At the r²SCAN level, rhombohedral Ca-Au-Bi compound CaAuBi (No. 160) shows a unit-cell volume (hexagonal axes, Z = 9) of 721.2 Å³.
According to EAM (force field), monoclinic Ni-Pt-Al compound NiPt$_{7}$Al$_{4}$ (No. 6) (remark: doubtful: it relaxed to a cell whose proportions differ from the given one's by over 8%) has a cell volume V of 176.3 Å³ and a number of atoms in the cell of 12.